DFT results

SrUMoO6 (C2/c, #15) by r²SCAN+U => magnitude of the Mo spin magnetic moment with spin-orbit coupling 1.01 Bohr magnetons
YbFe2Ge2 (I4/mmm) by r²SCAN => magnitude of the Fe spin magnetic moment with spin-orbit coupling 2.75 Bohr magnetons, spin contribution to the total magnetic moment with SOC 5.18 μB per formula unit
Na2Pb3US6 (C2/m, #12) by r²SCAN+rVV10 => magnitude of the U spin magnetic moment with spin-orbit coupling 1.79 Bohr magnetons
Cu2CoTeO6 (C2/c, #15) by r²SCAN+U => magnitude of the Cu spin magnetic moment with spin-orbit coupling 0.61 Bohr magnetons, magnitude of the Co spin magnetic moment with spin-orbit coupling 2.48 Bohr magnetons, spin contribution to the total magnetic moment with SOC 1.01 μB per formula unit
CrNi12Sb3 (P4/mmm) by r²SCAN => magnitude of the Cr spin magnetic moment with spin-orbit coupling 2.64 Bohr magnetons, spin contribution to the total magnetic moment with SOC 3.91 μB per formula unit
BiMnGeO5 (C2/c, #15) by r²SCAN+U => magnitude of the Mn spin magnetic moment with spin-orbit coupling 3.32 Bohr magnetons
Ag3TcI2F6 (P-1, #2) by r²SCAN => magnitude of the Tc spin magnetic moment with spin-orbit coupling 1.44 Bohr magnetons, spin contribution to the total magnetic moment with SOC 2.10 μB per formula unit
CrFe2Ir (I4/mmm, #139) by r²SCAN => magnitude of the Cr spin magnetic moment with spin-orbit coupling 2.98 Bohr magnetons, magnitude of the Fe spin magnetic moment with spin-orbit coupling 2.97 Bohr magnetons, magnitude of the Ir spin magnetic moment with spin-orbit coupling 0.40 Bohr magnetons, spin contribution to the total magnetic moment with SOC 2.91 μB per formula unit